formula & space group & functional & result \\
\hline
tetragonal LiTlI$_4$ & I-4 & r2SCAN shifted to the HSE06 gap+SOC & theoretical absorption edge offset above E$_g$ 0.05 eV; lowest photon energy with direct absorption coefficient α$_{dir}$ ≥ 10 μm⁻¹ 2.27 eV; direct contribution to the absorption coefficient at 589 nm 5.2 per μm; ideal PCE at 0.5 μm absorber thickness (direct transitions only) 23.9 % \\
tetragonal Ra$_2$Sr$_2$Sb$_2$O & I4/mmm & r2SCAN+rVV10 shifted to the HSE06 gap & theoretical absorption edge offset above E$_g$ 0.03 eV; lowest photon energy with direct absorption coefficient α$_{dir}$ ≥ 10 μm⁻¹ 2.49 eV; direct contribution to the absorption coefficient at 589 nm 6.2 per μm; ideal PCE at 0.5 μm absorber thickness (direct transitions only) 31.1 % \\
rhombohedral Bi$_5$Al$_3$Cl$_{12}$ & R-3c & r2SCAN+rVV10 shifted to the HSE06 gap & theoretical absorption edge offset above E$_g$ 0.05 eV; lowest photon energy with direct absorption coefficient α$_{dir}$ ≥ 10 μm⁻¹ 2.52 eV; direct contribution to the absorption coefficient at 589 nm 0.00 per μm; ideal PCE at 0.5 μm absorber thickness (direct transitions only) 11.9 % \\
rhombohedral Mn$_2$InCr$_3$Se$_8$ & R-3m & r2SCAN shifted to the HSE06 gap & theoretical absorption edge offset above E$_g$ 0.72 eV; lowest photon energy with direct absorption coefficient α$_{dir}$ ≥ 10 μm⁻¹ 2.02 eV; direct contribution to the absorption coefficient at 589 nm 12 per μm; ideal PCE at 0.5 μm absorber thickness (direct transitions only) 14.1 % \\
orthorhombic RhOF & Pmmn & r2SCAN+rVV10 shifted to the HSE06 gap & theoretical absorption edge offset above E$_g$ 0.00 eV; lowest photon energy with direct absorption coefficient α$_{dir}$ ≥ 10 μm⁻¹ 2.13 eV; direct contribution to the absorption coefficient at 589 nm 0.00 per μm; ideal PCE at 0.5 μm absorber thickness (direct transitions only) 20.5 % \\
Fe₄NiMgO₈ & C2/m & r2SCAN+U shifted to the HSE06 gap & theoretical absorption edge offset above E$_g$ 0.72 eV; lowest photon energy with direct absorption coefficient α$_{dir}$ ≥ 10 μm⁻¹ 3.70 eV; direct contribution to the absorption coefficient at 589 nm 0.00 per μm; ideal PCE at 0.5 μm absorber thickness (direct transitions only) 1.9 % \\
monoclinic YAsP$_4$ & P2$_1$/m & r2SCAN shifted to the HSE06 gap & theoretical absorption edge offset above E$_g$ 0.52 eV; lowest photon energy with direct absorption coefficient α$_{dir}$ ≥ 10 μm⁻¹ 2.22 eV; direct contribution to the absorption coefficient at 589 nm 7.9 per μm; ideal PCE at 0.5 μm absorber thickness (direct transitions only) 15.9 % \\
4H-germanium & - & r2SCAN shifted to the HSE06 gap & theoretical absorption edge offset above E$_g$ 0.25 eV; lowest photon energy with direct absorption coefficient α$_{dir}$ ≥ 10 μm⁻¹ 2.12 eV; direct contribution to the absorption coefficient at 589 nm 9.2 per μm; ideal PCE at 0.5 μm absorber thickness (direct transitions only) 15.1 % \\
Ba3Bi2PuO9 & P-3m1 & r2SCAN shifted to the HSE06 gap & theoretical absorption edge offset above E$_g$ 0.17 eV; lowest photon energy with direct absorption coefficient α$_{dir}$ ≥ 10 μm⁻¹ 1.64 eV; direct contribution to the absorption coefficient at 589 nm 26 per μm; ideal PCE at 0.5 μm absorber thickness (direct transitions only) 24.8 % \\
monoclinic ordered Ba$_{0.5}$Sr$_{1.5}$NpN$_3$ & C2/m & r2SCAN shifted to the HSE06 gap & theoretical absorption edge offset above E$_g$ 0.03 eV; direct contribution to the absorption coefficient at 589 nm 5.2 per μm; ideal PCE at 0.5 μm absorber thickness (direct transitions only) 28.3 % \\
orthorhombic AgPdGaO$_4$ & Imma & r2SCAN shifted to the HSE06 gap & theoretical absorption edge offset above E$_g$ 0.52 eV; lowest photon energy with direct absorption coefficient α$_{dir}$ ≥ 10 μm⁻¹ 1.94 eV; direct contribution to the absorption coefficient at 589 nm 27 per μm; ideal PCE at 0.5 μm absorber thickness (direct transitions only) 18.0 % \\
monoclinic Rb$_2$AgAu$_3$I$_8$ & C2/c & r2SCAN+rVV10 shifted to the HSE06 gap & theoretical absorption edge offset above E$_g$ 0.00 eV; lowest photon energy with direct absorption coefficient α$_{dir}$ ≥ 10 μm⁻¹ 1.29 eV; direct contribution to the absorption coefficient at 589 nm 30 per μm; ideal PCE at 0.5 μm absorber thickness (direct transitions only) 33.3 % \\